Calculated properties

formula  symmetry  functional  remark  result
Sc3Bi2SbO12  P2/c, #13  r2SCAN+rVV10  -  cell volume V 439.2 Å³; number of formula units Z 2
NbTiCP  P63mc, #186  r2SCAN meta-GGA  -  cell volume V (Z = 2) 104.6 Å³
TiCu2Al  Fm-3m  PBEsol+SOC  -  cell volume V 211.8 Å³; number of formula units Z 4
hexagonal cadmium telluride  -  PET-OMat-S+D3(BJ) (machine-learned potential)  -  cell volume V (4 atoms) 138.9 Å³
AgRuY2  Fm-3m, #225  r2SCAN meta-GGA  -  cell volume V 342.2 Å³; number of atoms in the cell 16
Sc4SiTe3  P2/c  r2SCAN+rVV10  -  cell volume V (Z = 2) 386.2 Å³
Cd3ZnS3Se  Pmm2  DFT (PBEsol)  -  cell volume V (8 atoms) 192.7 Å³
ScNiCu  Cmcm  DFT (PBEsol)  -  cell volume V (Z = 4) 170.7 Å³
Al3ZnY2  P63/mmc, #194  r2SCAN meta-GGA  -  cell volume V 238.3 Å³; number of atoms in the cell 12; volume per atom 19.86 Å³
Nb10MnRe  I4/mmm  MACE-MPA-0 (machine-learned potential)  -  cell volume V (24 atoms) 416.3 Å³
ZrPbBr2  P-3m1, #164  r2SCAN+rVV10  -  cell volume V 217.4 Å³; number of atoms in the cell 8
Be12Nb  I4/mmm, #139  r2SCAN meta-GGA  -  cell volume V 225.2 Å³; number of atoms in the cell 26
Tc2CaF11  I4/mcm, #140  r2SCAN meta-GGA  -  cell volume V 805.8 Å³; number of formula units Z 4; volume per atom 14.39 Å³
Sr6AlFeO2  Fm-3m  r2SCAN meta-GGA  doubtful  cell volume V 1099 Å³; number of atoms in the cell 40; volume per atom 27.47 Å³
VTi2NbS8  P2/m, #10  DFT (PBEsol)  -  cell volume V (12 atoms) 212.3 Å³; volume per atom 17.69 Å³
NbZrF6  Fm-3m, #225  PW91  -  cell volume V 584.0 Å³; number of atoms in the cell 32; volume per atom 18.25 Å³